Simulation summary

Crystal	Space group	Method	Result
orthorhombic Cu₂HgS₂Se₂Ti	Fmm2	r²SCAN	cell volume (32 atoms) 696.0 Å³
Ba6La3Cu6Ta3O25	Pmm2	r²SCAN	cell volume 573.6 Å³; number of formula units Z 1; volume per atom 13.34 Å³
trigonal Co₃Fe₉Hf₂Zr₄	P3̄m1	r²SCAN	cell volume 263.5 Å³; number of atoms in the cell 18
monoclinic Cd₄S₂SeTe	Pm	LDA	cell volume 212.8 Å³; number of formula units Z 1
tetragonal CdU	P4/mmm	r²SCAN	cell volume (Z = 1) 43.19 Å³; volume per atom 21.59 Å³
cubic FeNbP	F4̄3m	BLYP	cell volume 179.6 Å³; number of formula units Z 4
tetragonal BiLa₂O₂PPd₂	P4mm	PBEsol	cell volume (8 atoms) 152.6 Å³; volume per atom 19.07 Å³
monoclinic Pb₃S₃SeSn	Cm	HISS	cell volume (Z = 2) 429.4 Å³; volume per atom 26.84 Å³